[DFT-r2SCAN] PrPdSn (space group P6̄2m), 119Sn Mössbauer effect: isomer shift against CaSnO3 or SnO2 (Sn) = 1.79 mm/s, quadrupole splitting (Sn) = -0.82 mm/s, field gradient Vzz (Sn) = 9.79 ×10²¹ V/m², field gradient's asymmetry (Sn) = 0.24
[r²SCAN+rVV10] CoNbTe₂ (space group P2₁/c): resistivity times mean free path along worst axis = 127 ×10⁻¹⁶ Ω m²
[r²SCAN+SOC] Ta₂Nb₂CN (space group P3m1): calculated band gap = 0.00 eV
[DFT-r2SCAN] Ca8Au2Zn (space group Cm): states at the Fermi level = 0.68 per eV per atom
[MACE-MPA-0 (machine-learned potential)] MoRh₃Al₂ (space group P4/mmm): bulk modulus = 229 GPa
[r²SCAN+rVV10] In₀.₈Zr₀.₁₂Hf₀.₀₈O₁.₆ glass (remark: a learned potential made the glass): density = 6.92 g/cm³
[r²SCAN+rVV10] P63/mmc NbSe2(0001) on R-3 Pd20Te7(10-11): work of separation = 1.13 J/m², shortest distance across = 2.43 Å, contact potential = 0.83 eV
[r²SCAN+rVV10] HfSe2 (space group R-3m): mean on site force constant (Hf) = 160 N/m, mean on site force constant (Se) = 123 N/m
[DFT-r2SCAN] MgB₉N (space group R3̄m): electron Frohlich coupling = 1.06, electron polaron binding = 35 meV, electron polaron mass = 0.52 m_e, mean longitudinal polar phonon = 33 meV
[optPBE-vdW] RhCo₂ (space group P4/nmm), (100) face, 3.9 Å slab: net magnetic moment = 1.28 μB per atom
[DFT-r2SCAN] MgGa₂GeN₄ (space group I4̄2m): quadrupole coupling size (Ga) = 5.26 MHz, highest NQR line (Ga) = 2.63 MHz, field gradient Vzz (Ge) = -2.25 ×10²¹ V/m², field gradient's asymmetry (Ge) = 0.00, quadrupole coupling size (Ge) = 10.7 MHz, highest NQR line (Ge) = 1.78 MHz
[DFT-r2SCAN] YRh3Si2 (space group Imma): highest phonon frequency = 478 cm-1, mean phonon frequency = 218 cm-1, Debye temperature of the mean phonon frequency = 418 K, widest phonon gap = 13 cm-1, zero point energy = 40.5 meV/atom, isochoric specific heat at 298 K = 0.296 J/(g K)